Calculated properties

* Fr2USe4 in I4/mmm: r²SCAN+rVV10 energy above the hull (EAH) 22 meV per atom, calculated density 6.23 g/cm³, SOC-corrected formation energy -1.353 eV atom⁻¹
* La5Ir2O12 in C2/m: DFT-r2SCAN energy above the hull (EAH) 0.0 meV per atom, E_coh per atom 6.39 eV atom⁻¹, calculated density 7.20 g/cm³, SOC-corrected formation energy -2.823 eV atom⁻¹, E_coh (SOC) 6.30 eV atom⁻¹